At the MACE-MPA-0 (machine-learned potential) level, NiFeMn (space group Pmmm) shows a cell volume V of 68.06 Å³ and a number of atoms in the cell of 6. At the r2SCAN level, La2B3N3 (space group P-62m) shows a volume of the conventional unit cell of 113.7 Å³, a number of formula units Z of 1 and a volume per atom of 14.21 Å³. According to r2SCAN, antiperovskite InSc3N has a unit cell volume (5 atoms) of 88.48 Å³ and a volume per atom of 17.70 Å³. According to r2SCAN, Ag2Sr2AsP (space group P-6m2) has a cell volume V of 144.7 Å³ and a number of formula units Z of 1. According to PET-MAD-S 1.6 (machine-learned potential), B3 ZnO has a cell volume (8 atoms) of 94.34 Å³. At the r2SCAN+D3(BJ) level, fluorite-type MgH2 shows a volume of the conventional unit cell (12 atoms) of 103.5 Å³. According to PBEsol, NiRu5Ge3Si3 (space group Imm2) has a unit cell volume (Z = 2) of 307.4 Å³. According to CHGNet 0.3.0 (machine-learned potential), NiAs-type VP (space group P63/mmc) has a cell volume V of 53.05 Å³, a number of atoms in the cell of 4 and a volume per atom of 13.26 Å³.